{"compound": "BaTeS₃", "space_group": "Pnma", "method": "DD-RSH-CAM", "calculated Eg (DD-RSH-CAM) [eV]": 3.13}